First-principles data

formula  symmetry  method  remark  result
CaLaS2  R-3m  DFT (r2SCAN)  -  volume of the unit cell (hexagonal axes) 291.4 Å³; number of formula units Z 3
AsIn6Sb5  Amm2  MACE-MPA-0 (machine-learned potential)  doubtful: it relaxed to a cell whose proportions differ from the given one's by over 8%  unit cell volume 693.2 Å³; number of atoms in the cell 24
C18H16N2O4  P-1  r2SCAN+D3(BJ)  -  conventional cell volume 369.7 Å³; number of atoms in the cell 40
Gd2Zn17  R-3m  DFT (r2SCAN)  -  unit cell volume (hexagonal axes) 886.9 Å³; number of formula units Z 3
Bi3SbI2Br2  Cm  r2SCAN+rVV10  -  conventional cell volume (16 atoms) 578.7 Å³
SiTe2 (silicon ditelluride)  P41212  DFT (PBEsol)  doubtful: two programs disagree under PBEsol  cell volume V (12 atoms) 375.0 Å³
cubic CsPbCl3  Pm-3m  DFT (r2SCAN)  -  volume of the unit cell 182.6 Å³; number of atoms in the cell 5; volume per atom 36.53 Å³
Rh3Sn2Sr  P6/mmm  DFT (r2SCAN)  -  conventional cell volume 122.1 Å³; number of atoms in the cell 6; volume per atom 20.35 Å³